Q: What does DFT-r2SCAN give for GaRhEr in #62?
A: The Bader volume averaged over Er sites is 15.4 Å^3, the Bader volume averaged over Rh sites is 23.0 Å^3 and the Bader volume averaged over Ga sites is 16.5 Å^3.

Task: estimate the DFT-r2SCAN result for TmPS in #62.
Answer: Bader volume averaged over Tm sites 13.8 Å^3, Bader volume averaged over P sites 20.0 Å^3 and Bader volume averaged over S sites 23.3 Å^3

Q: What does DFT-r2SCAN give for In$_4$Sr$_3$Ge$_2$ in #12?
A: The Bader volume averaged over Sr sites is 20.7 Å^3, the Bader volume averaged over In sites is 31.3 Å^3 and the Bader volume averaged over Ge sites is 34.8 Å^3.

Q: What does DFT-r2SCAN give for W$_2$V$_3$Nb$_2$ in #12?
A: The Bader volume averaged over Nb sites is 17.0 Å^3, the Bader volume averaged over V sites is 11.8 Å^3 and the Bader volume averaged over W sites is 19.1 Å^3.

Task: estimate the DFT-r2SCAN result for Zn$_2$Pt$_5$Ba$_5$ in #12.
Answer: Bader volume averaged over Ba sites 26.5 Å^3, Bader volume averaged over Pt sites 32.7 Å^3 and Bader volume averaged over Zn sites 18.5 Å^3

Task: estimate the r2SCAN+rVV10 result for InBiRb$_2$Te$_4$ in #121.
Answer: Bader volume averaged over Rb sites 27.8 Å^3, Bader volume averaged over Bi sites 31.1 Å^3, Bader volume averaged over In sites 23.4 Å^3 and Bader volume averaged over Te sites 46.9 Å^3

Task: estimate the DFT-r2SCAN result for NbBi$_2$TlO$_6$ in #146.
Answer: Bader volume averaged over Tl sites 29.9 Å^3, Bader volume averaged over Bi sites 20.5 Å^3, Bader volume averaged over Nb sites 9.0 Å^3 and Bader volume averaged over O sites 15.5 Å^3

Task: estimate the r2SCAN+rVV10 result for KSmTe2 in R-3m.
Answer: Bader volume averaged over K sites 22.2 Å^3, Bader volume averaged over Sm sites 20.2 Å^3 and Bader volume averaged over Te sites 50.8 Å^3

Task: estimate the DFT-r2SCAN result for RhK$_5$O$_4$ in #59.
Answer: Bader volume averaged over K sites 18.3 Å^3, Bader volume averaged over Rh sites 17.0 Å^3 and Bader volume averaged over O sites 17.5 Å^3

Task: estimate the r2SCAN+rVV10 result for rubidium tribromoplumbate in #63.
Answer: Bader volume averaged over Rb sites 28.4 Å^3, Bader volume averaged over Pb sites 25.2 Å^3 and Bader volume averaged over Br sites 41.1 Å^3

Task: estimate the DFT-r2SCAN result for Sc3Zr3IrTe2 in P-62m.
Answer: Bader volume averaged over Sc sites 13.4 Å^3, Bader volume averaged over Zr sites 19.3 Å^3, Bader volume averaged over Ir sites 32.1 Å^3 and Bader volume averaged over Te sites 34.4 Å^3

Q: What does r2SCAN+rVV10 give for NdRbSe$_2$ in #166?
A: The Bader volume averaged over Rb sites is 28.6 Å^3, the Bader volume averaged over Nd sites is 20.2 Å^3 and the Bader volume averaged over Se sites is 40.0 Å^3.

Task: estimate the DFT-r2SCAN result for La2ZnGa2 in C2/m.
Answer: Bader volume averaged over La sites 25.4 Å^3, Bader volume averaged over Zn sites 20.4 Å^3 and Bader volume averaged over Ga sites 26.0 Å^3

Task: estimate the r2SCAN+U+rVV10 result for MnBrCl in #12.
Answer: Bader volume averaged over Mn sites 11.7 Å^3, Bader volume averaged over Br sites 34.0 Å^3 and Bader volume averaged over Cl sites 29.1 Å^3

Task: estimate the r2SCAN+rVV10 result for aluminium monotelluride in #187.
Answer: Bader volume averaged over Al sites 11.7 Å^3 and Bader volume averaged over Te sites 47.6 Å^3

Task: estimate the DFT-r2SCAN result for Al$_4$Co$_5$Sc in #123.
Answer: Bader volume averaged over Sc sites 9.9 Å^3, Bader volume averaged over Co sites 17.9 Å^3 and Bader volume averaged over Al sites 5.5 Å^3

Q: What does r2SCAN+rVV10 give for PaNiKTe$_3$ in #11?
A: The Bader volume averaged over K sites is 22.1 Å^3, the Bader volume averaged over Ni sites is 15.5 Å^3, the Bader volume averaged over Pa sites is 21.8 Å^3 and the Bader volume averaged over Te sites is 41.7 Å^3.

Q: What does DFT-r2SCAN give for V6IrSb in Pm-3?
A: The Bader volume averaged over V sites is 11.3 Å^3, the Bader volume averaged over Ir sites is 23.1 Å^3 and the Bader volume averaged over Sb sites is 22.3 Å^3.

Q: What does DFT-r2SCAN give for Pt$_4$MnSr$_2$Ge$_3$ in #115?
A: The Bader volume averaged over Sr sites is 17.6 Å^3, the Bader volume averaged over Mn sites is 13.2 Å^3, the Bader volume averaged over Pt sites is 24.8 Å^3 and the Bader volume averaged over Ge sites is 16.6 Å^3.

Task: estimate the DFT-r2SCAN result for dipotassium pentafluoroaluminate in #123.
Answer: Bader volume averaged over K sites 19.0 Å^3, Bader volume averaged over Al sites 3.0 Å^3 and Bader volume averaged over F sites 15.0 Å^3

Task: estimate the DFT-r2SCAN result for AlMnY$_3$S$_7$ in #173.
Answer: Bader volume averaged over Y sites 14.6 Å^3, Bader volume averaged over Mn sites 10.7 Å^3, Bader volume averaged over Al sites 4.9 Å^3 and Bader volume averaged over S sites 27.2 Å^3

Q: What does r2SCAN+rVV10 give for CdHgRbBr$_5$ in #15?
A: The Bader volume averaged over Rb sites is 29.0 Å^3, the Bader volume averaged over Hg sites is 26.5 Å^3, the Bader volume averaged over Cd sites is 17.4 Å^3 and the Bader volume averaged over Br sites is 38.8 Å^3.

Task: estimate the DFT-r2SCAN result for Pd$_3$NiTi in #12.
Answer: Bader volume averaged over Ti sites 9.5 Å^3, Bader volume averaged over Ni sites 12.2 Å^3 and Bader volume averaged over Pd sites 16.2 Å^3

Q: What does DFT-r2SCAN give for MgBa$_2$SbO$_6$ in #225?
A: The Bader volume averaged over Ba sites is 21.5 Å^3, the Bader volume averaged over Mg sites is 4.7 Å^3, the Bader volume averaged over Sb sites is 8.6 Å^3 and the Bader volume averaged over O sites is 13.5 Å^3.

Q: What does DFT-r2SCAN give for Au$_2$Mg$_{13}$ in #2?
A: The Bader volume averaged over Mg sites is 16.2 Å^3 and the Bader volume averaged over Au sites is 58.0 Å^3.

Q: What does DFT-r2SCAN give for La6GaAl2 in Immm?
A: The Bader volume averaged over La sites is 31.3 Å^3, the Bader volume averaged over Ga sites is 38.7 Å^3 and the Bader volume averaged over Al sites is 31.1 Å^3.

Q: What does r2SCAN+rVV10 give for calcium subnitride in #166?
A: The Bader volume averaged over Ca sites is 24.5 Å^3 and the Bader volume averaged over N sites is 22.1 Å^3.

Q: What does r2SCAN+rVV10 give for Fr2Zn3I8 in Cm?
A: The Bader volume averaged over Fr sites is 46.7 Å^3, the Bader volume averaged over Zn sites is 15.5 Å^3 and the Bader volume averaged over I sites is 48.7 Å^3.

Task: estimate the DFT-r2SCAN result for Al$_2$Ag$_5$Sr in #71.
Answer: Bader volume averaged over Sr sites 20.1 Å^3, Bader volume averaged over Ag sites 23.7 Å^3 and Bader volume averaged over Al sites 13.0 Å^3

Task: estimate the DFT-r2SCAN result for tantalum(IV) oxide in #88.
Answer: Bader volume averaged over Ta sites 10.3 Å^3 and Bader volume averaged over O sites 12.3 Å^3

Q: What does DFT-r2SCAN give for Pt$_6$WLi in #123?
A: The Bader volume averaged over Li sites is 3.0 Å^3, the Bader volume averaged over W sites is 12.2 Å^3 and the Bader volume averaged over Pt sites is 17.2 Å^3.

Q: What does r2SCAN+rVV10 give for AmCsTe$_2$ in #166?
A: The Bader volume averaged over Cs sites is 40.9 Å^3, the Bader volume averaged over Am sites is 23.6 Å^3 and the Bader volume averaged over Te sites is 49.5 Å^3.